Computed values

compound	space group	theory	remark	ΔH_mix relative to Cu3VTe4 (P-43m) and Ag3VTe4 (P-43m) [meV/atom]
CuAg2VTe4	P-42m	DFT-PBEsol	doubtful: the cell and its end members may not have kept one structure	-4.905